{"compound": "NaCrVO5 (sodium chromium vanadium oxide)", "space_group": "#31", "method": "PBE+U", "net magnetic moment [μB per formula unit]": 0.00}